{"formula": "Ag7AuF12", "sg": "Immm", "xc": "DFT (r2SCAN)", "N(EF) [per eV per atom]": 0.20}
{"formula": "trigonal YbSnTeO6", "sg": "P312, No. 149", "xc": "DFT (r2SCAN)", "N(EF) [per eV per atom]": 0.45}
{"formula": "tetragonal PdPtCuSn", "sg": "I-4m2, No. 119", "xc": "DFT (r2SCAN)", "N(EF) [per eV per atom]": 0.32}
{"formula": "orthorhombic Mg2TiRh2", "sg": "Cmmm, No. 65", "xc": "DFT (r2SCAN)", "N(EF) [per eV per atom]": 0.32}
{"formula": "monoclinic Pd6Cu2Sn", "sg": "C2/m, No. 12", "xc": "DFT (r2SCAN)", "N(EF) [per eV per atom]": 0.40}
{"formula": "Au13Ga2", "sg": "P-1", "xc": "DFT (r2SCAN)", "N(EF) [per eV per atom]": 0.29}
{"formula": "Ba2Au2In", "sg": "Cmmm", "xc": "DFT (r2SCAN)", "N(EF) [per eV per atom]": 0.63}
{"formula": "orthorhombic SrRhAs2", "sg": "Imm2, No. 44", "xc": "DFT (r2SCAN)", "N(EF) [per eV per atom]": 0.52}